- Mg2PdZnGa (#11): r²SCAN convex hull distance ΔE_hull 59 meV atom⁻¹, cohesive energy 2.75 eV atom⁻¹, density of states at the Fermi level 0.25 per eV per atom, bare Sommerfeld coefficient 3.00 mJ/(mol K²), ρ 5.68 g/cm3
- SrMg2Pd2Sn2 (#166): r²SCAN convex hull distance ΔE_hull 59 meV atom⁻¹, cohesive energy 3.47 eV atom⁻¹, density of states at the Fermi level 0.41 per eV per atom, bare Sommerfeld coefficient 6.79 mJ/(mol K²), ρ 6.08 g/cm3, heat of formation with spin-orbit effects included -0.619 eV atom⁻¹
- La3SnO (Pm-3m): r²SCAN+rVV10 convex hull distance ΔE_hull 0.0 meV atom⁻¹, cohesive energy 5.52 eV atom⁻¹, density of states at the Fermi level 0.89 per eV per atom, bare Sommerfeld coefficient 10.55 mJ/(mol K²), ρ 7.17 g/cm3, heat of formation with spin-orbit effects included -1.724 eV atom⁻¹
- Y4AlAt5 (#12): r²SCAN+rVV10 convex hull distance ΔE_hull 15 meV atom⁻¹, density of states at the Fermi level 0.41 per eV per atom, bare Sommerfeld coefficient 9.6 mJ/(mol K²), ρ 6.56 g/cm3, heat of formation with spin-orbit effects included -0.887 eV atom⁻¹
- RhPt2Zn5 (I4/mmm): r²SCAN convex hull distance ΔE_hull 34 meV atom⁻¹, cohesive energy 3.50 eV atom⁻¹, density of states at the Fermi level 0.24 per eV per atom, bare Sommerfeld coefficient 4.56 mJ/(mol K²), ρ 12.23 g/cm3, heat of formation with spin-orbit effects included -0.467 eV atom⁻¹
- AgGa2 (#140): r²SCAN convex hull distance ΔE_hull 114 meV atom⁻¹, cohesive energy 2.74 eV atom⁻¹, density of states at the Fermi level 0.36 per eV per atom, bare Sommerfeld coefficient 2.55 mJ/(mol K²), ρ 7.60 g/cm3
- La2MgIr3Si4 (#115): r²SCAN convex hull distance ΔE_hull 73 meV atom⁻¹, cohesive energy 5.88 eV atom⁻¹, density of states at the Fermi level 0.54 per eV per atom, bare Sommerfeld coefficient 12.8 mJ/(mol K²), ρ 8.95 g/cm3, heat of formation with spin-orbit effects included -0.914 eV atom⁻¹
- Sc4NiRh2Pt (#166): r²SCAN convex hull distance ΔE_hull 28 meV atom⁻¹, cohesive energy 5.63 eV atom⁻¹, density of states at the Fermi level 0.47 per eV per atom, bare Sommerfeld coefficient 8.88 mJ/(mol K²), ρ 7.97 g/cm3, heat of formation with spin-orbit effects included -0.960 eV atom⁻¹
- BaTa5O8 (#83): r²SCAN convex hull distance ΔE_hull 5 meV atom⁻¹, cohesive energy 7.36 eV atom⁻¹, density of states at the Fermi level 0.13 per eV per atom, bare Sommerfeld coefficient 4.2 mJ/(mol K²), ρ 10.82 g/cm3, heat of formation with spin-orbit effects included -2.742 eV atom⁻¹
- Y2MgIr2 (#71): r²SCAN convex hull distance ΔE_hull 0.0 meV atom⁻¹, cohesive energy 5.64 eV atom⁻¹, density of states at the Fermi level 0.46 per eV per atom, bare Sommerfeld coefficient 5.40 mJ/(mol K²), ρ 9.33 g/cm3, heat of formation with spin-orbit effects included -0.789 eV atom⁻¹
- RbCuScSe3 (#11): r²SCAN+rVV10 convex hull distance ΔE_hull 20 meV atom⁻¹, cohesive energy 4.18 eV atom⁻¹, density of states at the Fermi level 0.44 per eV per atom, bare Sommerfeld coefficient 6.18 mJ/(mol K²), ρ 4.61 g/cm3
- Ba6MgAl2 (#71): r²SCAN convex hull distance ΔE_hull 49 meV atom⁻¹, cohesive energy 2.43 eV atom⁻¹, density of states at the Fermi level 0.72 per eV per atom, bare Sommerfeld coefficient 15.21 mJ/(mol K²), ρ 3.51 g/cm3